Calculated properties

Sr2SnS4 (space group Ama2, No. 40), n-type conduction
functional: r2SCAN + spin-orbit coupling
highest power factor over relaxation time (300 K): 2.5 ×10¹⁰ W/(m K² s)
highest power factor over relaxation time (600 K): 5.2 ×10¹⁰ W/(m K² s)
highest power factor over relaxation time (900 K): 6.7 ×10¹⁰ W/(m K² s)

Sr4BiNTe (space group I4mm, No. 107), n-type conduction
functional: r2SCAN + spin-orbit coupling
remark: The undoped crystal's own electrons and holes change the coefficient by 10 μV/K or more up to 10¹⁸ per cm³ at 900 K, and the second set's often at heavier doping and lower temperature too. Those values hang on the gap, and on giving electrons and holes the same relaxation time. r2SCAN usually makes a gap too narrow. HSE06 gives these bands a gap of 0.94 eV
highest power factor over relaxation time (300 K): 2.8 ×10¹⁰ W/(m K² s)
highest power factor over relaxation time (600 K): 7.6 ×10¹⁰ W/(m K² s)
highest power factor over relaxation time (900 K): 14 ×10¹⁰ W/(m K² s)

Ca3Lu4O9 (space group R3), holes
functional: r2SCAN + spin-orbit coupling
remark: The holes are so heavy that they may hop rather than move in bands, which the calculation assumes
highest power factor over relaxation time (300 K): 5.5 ×10¹⁰ W/(m K² s)
highest power factor over relaxation time (600 K): 6.5 ×10¹⁰ W/(m K² s)
highest power factor over relaxation time (900 K): 6.2 ×10¹⁰ W/(m K² s)

Ca2CdP2 (space group Cmc21), holes
functional: HSE06 + spin-orbit coupling
highest power factor over relaxation time (with a coefficient of at least 100 microvolt per K, 300 K): 4.6 ×10¹⁰ W/(m K² s)

Sr2RuH6 (space group Fm-3m), holes
functional: HSE06 + spin-orbit coupling
remark: The holes are so heavy that they may hop rather than move in bands, which the calculation assumes
highest power factor over relaxation time (300 K): 2.5 ×10¹⁰ W/(m K² s)
highest power factor over relaxation time (600 K): 3.0 ×10¹⁰ W/(m K² s)
highest power factor over relaxation time (900 K): 4.5 ×10¹⁰ W/(m K² s)

Ag2TiO3 (space group C2/c, No. 15), n-type conduction
functional: HSE06 + spin-orbit coupling
highest power factor over relaxation time (300 K): 6.2 ×10¹⁰ W/(m K² s)
highest power factor over relaxation time (600 K): 15 ×10¹⁰ W/(m K² s)
highest power factor over relaxation time (900 K): 21 ×10¹⁰ W/(m K² s)

Sn2SiF8 (space group C2/m), holes
functional: HSE06 + spin-orbit coupling
highest power factor over relaxation time (300 K): 19 ×10¹⁰ W/(m K² s)
highest power factor over relaxation time (600 K): 23 ×10¹⁰ W/(m K² s)
highest power factor over relaxation time (900 K): 22 ×10¹⁰ W/(m K² s)

Y3AgO6 (space group P-1, No. 2), free holes
functional: r2SCAN + spin-orbit coupling
remark: The undoped crystal's own electrons and holes change the coefficient by 10 μV/K or more up to 10¹⁸ per cm³ at 900 K, and the second set's often at heavier doping and lower temperature too. Those values hang on the gap, and on giving electrons and holes the same relaxation time. r2SCAN usually makes a gap too narrow. HSE06 gives these bands a gap of 2.47 eV
highest power factor over relaxation time (300 K): 22 ×10¹⁰ W/(m K² s)
highest power factor over relaxation time (600 K): 33 ×10¹⁰ W/(m K² s)
highest power factor over relaxation time (900 K): 36 ×10¹⁰ W/(m K² s)

Be2Ge2As3P (space group C2, No. 5), n-type conduction
functional: HSE06 + spin-orbit coupling
highest power factor over relaxation time (with a coefficient of at least 100 microvolt per K, 300 K): 5.2 ×10¹⁰ W/(m K² s)
highest power factor over relaxation time (with a coefficient of at least 100 microvolt per K, 600 K): 23 ×10¹⁰ W/(m K² s)

PbO2 (space group C2/m, No. 12), n-type conduction
functional: r2SCAN + spin-orbit coupling
remark: The undoped crystal's own electrons and holes change the coefficient by 10 μV/K or more up to 10¹⁸ per cm³ at 300 K, up to 10¹⁹ at 600 K and up to 10¹⁹ at 900 K, and the second set's often at heavier doping and lower temperature too. Those values hang on the gap, and on giving electrons and holes the same relaxation time. r2SCAN usually makes a gap too narrow. HSE06 gives these bands a gap of 0.77 eV
highest power factor over relaxation time (300 K): 1.9 ×10¹⁰ W/(m K² s)
highest power factor over relaxation time (600 K): 4.7 ×10¹⁰ W/(m K² s)
highest power factor over relaxation time (900 K): 8.1 ×10¹⁰ W/(m K² s)

BaCdP2O7 (space group P-1), holes
functional: r2SCAN + spin-orbit coupling
remark: The holes are so heavy that they may hop rather than move in bands, which the calculation assumes
highest power factor over relaxation time (300 K): 7.0 ×10¹⁰ W/(m K² s)
highest power factor over relaxation time (600 K): 8.4 ×10¹⁰ W/(m K² s)
highest power factor over relaxation time (900 K): 8.9 ×10¹⁰ W/(m K² s)

SeS (space group P1), electrons
functional: HSE06 + spin-orbit coupling
highest power factor over relaxation time (300 K): 13 ×10¹⁰ W/(m K² s)
highest power factor over relaxation time (600 K): 39 ×10¹⁰ W/(m K² s)
highest power factor over relaxation time (900 K): 61 ×10¹⁰ W/(m K² s)